First-principles data

r2SCAN run on Au5 Ca2 Ga3 in P-4m2, no. 115 finished: L* value = 82, CIELAB a* (+ red, − green) = -6, CIE b* = 5, C* (CIELAB color) = 8
r²SCAN+rVV10 run on Au1 Na1 Te1 in P6_3/mmc, no. 194 finished: L* value = 60, CIELAB a* (+ red, − green) = 1, CIE b* = -5, C* (CIELAB color) = 5